First-principles data

Q: What does r2SCAN meta-GGA give for the 193Ir Mössbauer effect in tetragonal SrIrSiN in P4/nmm?
A: The isomer shift at Ir nuclei with respect to a metallic Ir absorber is 0.35 mm/s.

Task: estimate the r2SCAN meta-GGA result for Sr in contact with CdS(10-10).
Answer: interface energy -4.35 J/m^2

Q: What does r2SCAN+U give for monoclinic PbCo3(P2O7)2 in P2_1/c?
A: The elastic constant C46 is -6.1 GPa.

Task: estimate the r2SCAN+rVV10 result for CsAlSi in P4/nmm.
Answer: magnitude of C_Q(Al) 1.30 MHz, Al NQR frequency ν_NQR (highest line) 0.391 MHz, EFG V_zz (Si) -1.53 ×10²¹ V/m² and η_Q(Si) 0.03